Cs2Rb2KSb2As2 [C2/m, no. 12] | r2SCAN+rVV10 | V/N 39.6 Å^3/atom
ordered AlP0.4Sb0.6 [R3m, no. 160], neutral vacant Sb site (site 1 of 3), supercell of 70 atoms | DFT-r2SCAN | average outward displacement of the defect's nearest neighbors -0.270 Å | largest host-atom relaxation distance 0.567 Å
AuBi2 [Pa-3, no. 205] | r2SCAN+rVV10 | real part ε1 of the complex permittivity for 633 nm light -15 | imaginary part of the dielectric function at 633 nm 27
Y2Mo4O15 [P21/c, no. 14] | DFT-r2SCAN | bulk modulus 47 GPa
Mg2Rh2B [Cmmm, no. 65] | DFT-r2SCAN | Bader volume averaged over Mg sites 5.9 Å^3 | Bader volume averaged over Rh sites 25.0 Å^3 | Bader volume averaged over B sites 9.5 Å^3
As2SeS2 [P21/c] | DFT-HSE06 | high-frequency relative permittivity 7.75 | refractive index 2.78 | linear birefringence 0.562 | sub-bandgap reflectance 0.222 | optical polarizability 19.9 Å³ per formula unit; vs expt.: As2SeS2 (amorphous): refractive index = 2.55 (at 1550 nm)
beta-Ga2O3 [C2/m], Ca on Ga's site next to interstitial H | DFT-HSE06 | binding energy of the complex for (Ca_Ga-H_i)⁺ formed from Ca_Ga⁰ + H_i⁺ (energy cost of separating the pair) 0.52 eV | binding energy of the complex for (Ca_Ga-H_i)⁰ formed from Ca_Ga⁻ + H_i⁺ (energy cost of separating the pair) 0.81 eV
AgAlSTe [Cc, no. 9] | BEEF-vdW | CBM effective mass 0.16 mₑ